Computed values

Compound; Space group; Case; Method; Remark; Result
CsPO2F2; Pnma; -; DFT-r2SCAN; -; "rms displacement of O along the a axis at 298 K 0.236 Å; O rms displacement from equilibrium along b, ⟨u_b²⟩^(1/2), at 298 K 0.160 Å; r.m.s. amplitude of thermal vibration of O along the c-axis at T = 298 K 0.223 Å; rms displacement of F along the a axis at 298 K 0.270 Å; F rms displacement from equilibrium along b, ⟨u_b²⟩^(1/2), at 298 K 0.281 Å; r.m.s. amplitude of thermal vibration of F along the c-axis at T = 298 K 0.259 Å"
monoclinic Li2CdSnS3Se; Cm; -; WC; -; average electron effective mass 0.22 mₑ
C15 ZrV2; -; -; DFT-r2SCAN; -; "D(E) averaged from about 0.4 eV below to about 0.4 eV above E_F 1.941 states/eV per atom; elastic stiffness coefficient c11 144.4 GPa; elastic stiffness coefficient c12 142.1 GPa; elastic stiffness coefficient c44 -8.64 GPa"
TeSe2O6; P21/c; electrons; HSE06 with spin–orbit coupling; -; "thermopower S with 1e+18 carriers/cm³ at 300 K -410 μV/K; thermopower S with 1e+19 carriers/cm³ at 300 K -221 μV/K; thermopower S with 1e+20 carriers/cm³ at 300 K -92 μV/K; thermopower S with 1e+21 carriers/cm³ at 300 K -53 μV/K"
Zr4NiP; P4/mcc; (001) surface, ending in 4 Zr over NiP and, on the other side, ending in NiP over 4 Zr; DFT-r2SCAN; -; "average surface energy 1.84 J/m2; average isotropic surface stress (positive = tensile) 0.8 N/m"
CeCd2MnO6; P21/c; -; DFT-HSE06; -; maximum magnitude of the atomic-sphere moment μ(Mn) 2.67 μ_B
tetragonal GdGaSn2 intermetallic; P4/mmm; -; DFT-r2SCAN; -; "mean linear thermal expansion coefficient at 300 K within the full quasi-harmonic approximation (r2SCAN) 20.5 ppm/K; absolute ratio of negative- to positive-Grüneisen mode contributions to thermal expansion at 300 K, calculated with r²SCAN 0.00 %"
orthorhombic Y3AsS2; Immm; -; DFT-r2SCAN; -; "mean Bader atomic volume of yttrium 15.4 Å^3; mean Bader atomic volume of arsenic 32.0 Å^3; mean Bader atomic volume of sulfur 27.9 Å^3"
orthorhombic LaGaOS2; Pbcm; Zr_La center; r²SCAN with HSE06 band edges; -; "transition level ε(+/0) measured from the VBM 1.94 eV; transition level ε(+/0) measured down from the CBM 1.10 eV; transition level ε(0/−) measured from the VBM 2.41 eV; transition level ε(0/−) measured down from the CBM 0.63 eV"
cubic BaTaF7 (barium tantalum fluoride); Pa-3; -; DFT-r2SCAN; -; "minimum Ta–F interatomic distance 1.93 Å; minimum Ba–F interatomic distance 2.73 Å"
tetragonal TcAlSi (technetium aluminum silicide); P4/nmm; -; DFT-r2SCAN; -; "density 6.33 g/cc; formation energy with respect to competing phases -127 meV atom⁻¹; E_coh 5.52 eV atom⁻¹"
amorphous C43Si36H21 at 2.476 g/cm³; -; -; r²SCAN+rVV10; a learned potential made the glass; "high-frequency dielectric constant 6.49; static dielectric constant 9.59"
SrCaF4; I41/amd; -; DFT-r2SCAN; -; bulk modulus K 81 GPa
Y2MgRu2; Immm; -; DFT-r2SCAN; -; "shear modulus 34.6 GPa; Young's modulus E 91.9 GPa; Poisson's ratio 0.33; density 6.36 g/cc; bulk modulus B 88.1 GPa; universal anisotropy index A^U 0.27"
tetragonal ordered PbZr0.75Ti0.25O3; I4mm; -; DFT-r2SCAN; -; "m_h* (ab plane) 0.53 mₑ; c-axis hole mass m_h,c 1.2 mₑ"
monoclinic Nb3VSe10 (niobium vanadium selenide); Pm; (001) plane strained biaxially by +2%; rev-vdW-DF2; -; atomic volume 26 Å^3/atom